| Compound | Space group | Case | Method | Remark | Calculated band gap [eV] |
|---|---|---|---|---|---|
| Hf3TaCu4 | P4/mmm | - | r2SCAN | - | 0.00 |
| monoclinic AgICl<sub>2</sub> | No. 12 | - | HSE06 | - | 1.69 |
| rhombohedral Ga<sub>2</sub>In<sub>2</sub>NSb<sub>3</sub> | No. 166 | - | optPBE-vdW | - | 0.00 |
| Rh3Pt2Ga3 | Immm | - | r2SCAN | - | 0.00 |
| tetragonal AlIn<sub>2</sub>NSb<sub>2</sub> | No. 119 | - | HSE06 | - | 0.00 |
| Fr2NaMoF6 | Fm-3m | - | HSE06 | - | 4.52 |
| tetragonal Ta<sub>3</sub>O<sub>2</sub> | No. 123 | - | r2SCAN | - | 0.00 |
| cubic AgFe<sub>3</sub> | No. 221 | - | r2SCAN | - | 0.00 |
| tetragonal antimony pentafluoride | No. 87 | - | HSE06 | - | 6.25 |
| tetragonal GaCo<sub>3</sub> | No. 139 | - | HSE06 | - | 0.00 |
| monoclinic MnTiS<sub>4</sub> | No. 10 | 2D slab, thickness of 2 layers | HSE06 | doubtful: the gap is so narrow that the bands may be crossed or inverted | 0.12 |
| tetragonal Pt<sub>3</sub>MgSr<sub>2</sub>Sb<sub>4</sub> | No. 115 | - | HSE06 | - | 0.00 |